Calculations on BaCa2Ag2 (space group Cmc21) with r²SCAN yield a theoretical band gap of 0.00 eV.
Calculations on Sr₂Ag(BO₃)₂ (space group C2/m, No. 12) with HSE yield a theoretical band gap of 2.06 eV.
With HSE, we obtain for BePtO₃ (space group R-3c, No. 167) a theoretical band gap of 2.57 eV.
Calculations on K₇Fe₅S₁₀ (space group C2/c, No. 15) with HSE yield a theoretical band gap of 2.34 eV.